Computed values

According to SOGGA11, spinel magnesium orthosilicate has a cell volume V of 536.8 Å³ and a number of atoms in the cell of 56.
At the DFT-r2SCAN level, TiTa2Mn3 in P4/mmm, no. 123 shows a volume of the conventional unit cell of 82.83 Å³, a number of atoms in the cell of 6 and a volume per atom of 13.80 Å³.
At the DFT-PBEsol level, Mg3ZnO4 in P4/nmm, no. 129 shows a unit-cell volume of 151.2 Å³, a number of formula units Z of 2 and a volume per atom of 9.450 Å³.
According to DFT-PBE, CuNi2O3 in I4/mmm, no. 139 has a unit cell volume of 113.4 Å³ and a number of atoms in the cell of 12.
According to DFT-PBEsol, sulfur in P3_121, no. 152 has a cell volume (3 atoms) of 74.74 Å³ and a volume per atom of 24.91 Å³.
At the DFT-r2SCAN level, Si2CGe in P3m1, no. 156 shows a cell volume of 122.1 Å³ and a number of atoms in the cell of 8.
According to DFT-r2SCAN, CsRb2ScF6 in Fm-3m, no. 225 has a unit cell volume (Z = 4) of 869.9 Å³ and a volume per atom of 21.75 Å³.
At the DFT (LDA) level, Ge2YGaTe5 in R3m, no. 160 shows a volume of the unit cell (hexagonal axes) of 750.3 Å³, a number of formula units Z of 3 and a volume per atom of 27.79 Å³.
According to DFT-PBEsol, CsRbPbBrI5 in Imm2, no. 44 has a unit cell volume of 752.5 Å³ and a number of atoms in the cell of 18.
At the DFT-r2SCAN level, strontium titanate in Imma, no. 74 shows a volume of the conventional unit cell (20 atoms) of 239.5 Å³ and a volume per atom of 11.98 Å³.
At the EAM (force field) level, Fe2CoNi in Cm, no. 8 shows a volume of the conventional unit cell of 90.57 Å³, a number of formula units Z of 2 and a volume per atom of 11.32 Å³.
At the DFT-PBEsol level, Mg4SiSn in P4/mmm, no. 123 shows a unit cell volume of 139.7 Å³ and a number of formula units Z of 1.
At the DFT-HSE06 level, PbZnSeTe in Cc, no. 9 (remark: doubtful: this method may have relaxed the cell to another structure than the given one) shows a volume of the unit cell (Z = 4) of 489.2 Å³.
At the DFT-r2SCAN level, Sr4SbAs3H4 in Cm, no. 8 shows a cell volume (Z = 2) of 562.8 Å³.
According to r2SCAN+D3(BJ), AlSb in I-4m2 has a unit-cell volume of 91.00 Å³, a number of atoms in the cell of 4 and a volume per atom of 22.75 Å³.
According to r2SCAN+rVV10, PtCo2Ge4 in R-3m, no. 166 has a unit-cell volume (hexagonal axes) of 309.6 Å³ and a number of atoms in the cell of 21.